DFT results

- ordered Hf$_{0.875}$Ti$_{0.125}$O$_{2}$ (P1): r2SCAN upper-bound estimate of the polarization reversal barrier E$_{b}$ 82.9 meV atom⁻¹, upper bound to the double-well depth of the polar distortion 13.2 meV atom⁻¹, upper limit on the intrinsic ferroelectric switching field E$_{sw}$ 84.3 MV/cm, energy difference ΔE (non-polar reference minus polar structure) 82.9 meV atom⁻¹
- SiO$_{2}$ (Cc): r2SCAN upper-bound estimate of the polarization reversal barrier E$_{b}$ 425 meV atom⁻¹, upper bound to the double-well depth of the polar distortion 136 meV atom⁻¹, upper limit on the intrinsic ferroelectric switching field E$_{sw}$ 627 MV/cm, energy difference ΔE (non-polar reference minus polar structure) 136 meV atom⁻¹